* TaMoTe4 in Pmn2_1, orthorhombic: r2SCAN+rVV10 cell volume 312.6 Å³, number of formula units Z 2
* Ga3SbN4 in P-43m, cubic: PBE unit cell volume 111.2 Å³, number of formula units Z 1, volume per atom 13.91 Å³
* ilmenite NiTiO3 in R-3, rhombohedral: r2SCAN (remark: not the ground state) volume of the conventional unit cell (hexagonal axes) 300.1 Å³, number of formula units Z 6, volume per atom 10.00 Å³
* ZrTi2Nb6 in C2/m, monoclinic: PBEsol unit cell volume (18 atoms) 318.9 Å³
* pyrite-type PtBi2: LAK cell volume V (Z = 4) 335.4 Å³
* HfAgSn2 in Pmma, orthorhombic: r2SCAN cell volume 1708 Å³, number of atoms in the cell 80
* L12 LaPd3 in Pm-3m: r2SCAN conventional cell volume 74.15 Å³, number of atoms in the cell 4
* diamond-cubic Ge in Fd-3m, cubic: SCAN conventional cell volume 182.2 Å³, number of atoms in the cell 8
* KTlCl4 in I4_1/a, tetragonal: PBEsol unit-cell volume (24 atoms) 718.2 Å³
* Rb3Na3ZnF8 in R-3m, rhombohedral: r2SCAN unit cell volume (hexagonal axes, 45 atoms) 759.2 Å³
* full-Heusler Fe2HfSi: r2SCAN cell volume (16 atoms) 200.3 Å³
* SrI2 in R-3m: r2SCAN+rVV10 unit cell volume (hexagonal axes) 820.8 Å³, number of atoms in the cell 18
* GeO2 in I4_1/amd, tetragonal: PET-OMAD-S+D3(BJ) (machine-learned potential) conventional cell volume 124.2 Å³, number of atoms in the cell 12, volume per atom 10.35 Å³
* Ni2AuIn3 in Cccm, orthorhombic: PBE cell volume V (24 atoms) 473.8 Å³
* BaMgGe in P6_3/mmc, hexagonal: r2SCAN cell volume V (6 atoms) 185.6 Å³
* TlAcF4 in I4_1/amd, tetragonal: r2SCAN unit-cell volume 468.5 Å³, number of atoms in the cell 24, volume per atom 19.52 Å³
* AlSb in Cmcm, orthorhombic: PET-MAD-S 1.6 (machine-learned potential) volume of the unit cell 196.1 Å³, number of formula units Z 4, volume per atom 24.51 Å³
* TaCo4 in I4/m, tetragonal: PET-OMat-S (machine-learned potential) unit-cell volume (Z = 2) 119.8 Å³
* AlB2-type CaSi2: LDA unit cell volume 58.14 Å³, number of atoms in the cell 3
* HfSiC2 in P3m1, trigonal: PBEsol unit cell volume (Z = 3) 156.4 Å³
* GdB4 in P4/mbm, tetragonal: r2SCAN conventional cell volume (20 atoms) 206.0 Å³
* SrNiC2 in Amm2: r2SCAN conventional cell volume (Z = 2) 112.2 Å³
* YAuGe in P6_3mc, hexagonal: B3LYP volume of the conventional unit cell 131.0 Å³, number of atoms in the cell 6
* Ba2Pd6AlB in R-3m: r2SCAN unit cell volume (hexagonal axes) 587.4 Å³, number of formula units Z 3
* Pb2B2O5 in P-1, triclinic: MACE-MPA-0 (machine-learned potential) cell volume V (Z = 2) 272.7 Å³
* TiFe2Ga in Fm-3m, cubic: PBEsol volume of the unit cell 190.2 Å³, number of formula units Z 4
* MnFePtGa in F-43m, cubic: PBEsol unit cell volume (Z = 4) 204.6 Å³
* TiNbCN in I-4m2, tetragonal: r2SCAN unit cell volume (16 atoms) 166.5 Å³, volume per atom 10.41 Å³
* AcH3 in Fm-3m, cubic: r2SCAN conventional cell volume (Z = 4) 196.6 Å³
* BaIn2P2 in P6_3/mmc, hexagonal: r2SCAN cell volume 281.5 Å³, number of formula units Z 2
* Mg2SnO4 in Pbam, orthorhombic: PBEsol unit cell volume (Z = 2) 156.2 Å³
* Li31MnO8Cl16 in P4mm, tetragonal: r2SCAN unit cell volume 763.3 Å³, number of formula units Z 1, volume per atom 13.63 Å³